Calculated properties

1. monoclinic Mn1 Mo1 O6 W1 in Pc: HSE06 calculated Eg 1.25 eV
2. CaLa5Zn3 in P63/mcm: r2SCAN calculated Eg 0.00 eV
3. orthorhombic Ge6 Mo1 Zr2 in C222, (001) slab, slab thickness = 20.6 Å: HSEsol calculated Eg 0.00 eV
4. triclinic ordered AgCd₀.₅Zn₁.₅GaS₄ in P1: HSE06 calculated Eg 2.67 eV